First-principles data

N12 run on K2LiYI6 in Fm-3m finished: lowest optical phonon at the zone centre (negative if imaginary) = -49.32 cm⁻¹
PBEsol run on trigonal intermetallic Ni₃Al₂Sn in P3̄m1 finished: lowest optical phonon at the zone centre (negative if imaginary) = 100.4 cm⁻¹
LDA run on rhombohedral Sc₂SnSe (scandium tin selenide) in R3̄m finished: lowest optical phonon at the zone centre (negative if imaginary) = 117.7 cm⁻¹
HSE06 run on orthorhombic Cr₅Te (chromium telluride) in Cmmm, at a pressure of 8 GPa finished: lowest optical phonon at the zone centre (negative if imaginary) = 68.48 cm⁻¹
r2SCAN run on hexagonal La₂PdCuGe₂ (lanthanum palladium copper germanide) in P6̄m2 finished: lowest optical phonon at the zone centre (negative if imaginary) = 42.13 cm⁻¹
r2SCAN run on NiAs-type niobium monosulfide, +2% [11̄00] uniaxial strain, lateral dimensions fixed finished: lowest optical phonon at the zone centre (negative if imaginary) = 138.1 cm⁻¹
PET-OMat-S+D3(BJ) (machine-learned potential) run on AsNS2F6 in C2/m finished: lowest optical phonon at the zone centre (negative if imaginary) = 41.61 cm⁻¹
r2SCAN run on tetragonal KMg₄SbBi₂ in P4/mmm finished: lowest optical phonon at the zone centre (negative if imaginary) = 42.85 cm⁻¹
r2SCAN run on monoclinic CaInO₂I in C2/m finished: lowest optical phonon at the zone centre (negative if imaginary) = 47.59 cm⁻¹
HISS run on MnRu2Bi in Fm-3m finished: lowest optical phonon at the zone centre (negative if imaginary) = 178.8 cm⁻¹
r2SCAN run on BeZn3Se4 in Pm, +2.4% biaxial strain in the (010) plane finished: lowest optical phonon at the zone centre (negative if imaginary) = 59.92 cm⁻¹, mean electronic relative permittivity = 6.144, long-wavelength refractive index (mean over directions) = 2.479
PET-OMat-S (machine-learned potential) run on Fe7Pb in I4/mmm finished: lowest optical phonon at the zone centre (negative if imaginary) = 102.7 cm⁻¹
PET-OMat-S+D3(BJ) (machine-learned potential) run on triclinic C₆H₄ClNO₂ in P1 finished: lowest optical phonon at the zone centre (negative if imaginary) = 60.67 cm⁻¹
PBEsol run on trigonal BaSr₂Te₃ (barium strontium telluride) in P3̄m1 finished: lowest optical phonon at the zone centre (negative if imaginary) = 60.00 cm⁻¹, mean lattice thermal conductivity at 300 K = 5.758 W/(m K), lattice thermal conductivity across the c axis at 300 K = 5.704 W/(m K), lattice thermal conductivity along the c axis at 300 K = 5.867 W/(m K), mean lattice thermal conductivity at 300 K with a single isotope of each element = 5.908 W/(m K)
EAM (force field) run on tetragonal intermetallic WPt₂Cu in P4/mmm, under biaxial strain of -0.75% in the (100) plane finished: lowest optical phonon at the zone centre (negative if imaginary) = 72.07 cm⁻¹
HSE06 run on monoclinic K₂GaBiO₄ (potassium gallium bismuth oxide) in P2/m (remark: doubtful: two programs disagree under PBEsol) finished: lowest optical phonon at the zone centre (negative if imaginary) = -111.4 cm⁻¹
r2SCAN run on LiGaS2 in I-42d, on the lattice of LiAlS2 finished: lowest optical phonon at the zone centre (negative if imaginary) = 122.0 cm⁻¹, mean electronic relative permittivity = 4.579, long-wavelength refractive index (mean over directions) = 2.140, birefringence (extraordinary less ordinary index) = 0.058
PBEsol run on AgAuNiSb in P3m1 finished: lowest optical phonon at the zone centre (negative if imaginary) = 26.71 cm⁻¹
PBEsol+U run on sphalerite zinc telluride, shear strain of +4.5% between the [001] and [110] directions finished: lowest optical phonon at the zone centre (negative if imaginary) = 177.9 cm⁻¹
PBEsol run on rhombohedral GaAlB₂N₄ in R3m, under biaxial strain of +1% in the (0001) plane finished: lowest optical phonon at the zone centre (negative if imaginary) = 123.4 cm⁻¹, mean lattice thermal conductivity at 300 K = 17.60 W/(m K), lattice thermal conductivity across the c axis at 300 K = 19.80 W/(m K), mean lattice thermal conductivity at 300 K with a single isotope of each element = 17.99 W/(m K)
HSE06 run on tetragonal intermetallic Zr₂TiAu in P4/mmm finished: lowest optical phonon at the zone centre (negative if imaginary) = 90.60 cm⁻¹
SevenNet-0 (machine-learned potential) run on orthorhombic Cu₂PbTe₃ (copper lead telluride) in Imm2, with the lattice vectors of Cu₂SnTe₃ finished: lowest optical phonon at the zone centre (negative if imaginary) = 14.34 cm⁻¹
PBEsol run on SnGe2O6 in P-31m finished: lowest optical phonon at the zone centre (negative if imaginary) = 164.6 cm⁻¹, mean electronic relative permittivity = 4.640, long-wavelength refractive index (mean over directions) = 2.154
MACE-MPA-0 (machine-learned potential) run on orthorhombic intermetallic Fe₃PtMn₂ in Cmmm finished: lowest optical phonon at the zone centre (negative if imaginary) = 129.2 cm⁻¹
LDA run on fluorite-type nickel disilicide finished: lowest optical phonon at the zone centre (negative if imaginary) = 321.1 cm⁻¹
r2SCAN run on monoclinic Nb₂S₅ (niobium sulfide) in C2/m (remark: doubtful: it relaxed to a cell whose proportions differ from the given one's by over 8%) finished: lowest optical phonon at the zone centre (negative if imaginary) = 42.26 cm⁻¹
rev-vdW-DF2 run on hexagonal zirconium disulfide in P6₃mc, -4.5% biaxial strain in (0001), no Poisson relaxation finished: lowest optical phonon at the zone centre (negative if imaginary) = 27.14 cm⁻¹
PET-MAD-S 1.6 (machine-learned potential) run on FrYSe2 in R-3m, -0.8% uniaxial strain along [11-20] finished: lowest optical phonon at the zone centre (negative if imaginary) = 37.26 cm⁻¹
PET-OMAD-S (machine-learned potential) run on trigonal InAl₅As₃Sb₃ in P3m1, under biaxial strain of -0.5% in the (112̄0) plane finished: lowest optical phonon at the zone centre (negative if imaginary) = 31.17 cm⁻¹
r2SCAN run on In5Al2P4As3 in R3m, +2.4% biaxial strain in the (0001) plane, other dimensions held finished: lowest optical phonon at the zone centre (negative if imaginary) = 31.12 cm⁻¹
PBEsol run on orthorhombic ScIn₂AlN₄ (scandium indium aluminum nitride) in Cmmm finished: lowest optical phonon at the zone centre (negative if imaginary) = 101.0 cm⁻¹
CHGNet 0.3.0 (machine-learned potential) run on monoclinic K₂CoF₂Br₂ in C2/m, under biaxial strain of +1% in the (001) plane finished: lowest optical phonon at the zone centre (negative if imaginary) = 42.12 cm⁻¹